First-principles data

Ge$_{3}$TaSb$_{23}$Se$_{43}$ (space group R3), scheme: MBD-FI, parts: layers
functional: HSE06 without dispersion (on r2SCAN+rVV10's structures)
E$_{exf}$ (HSE06, no dispersion): -0.2 meV/Å²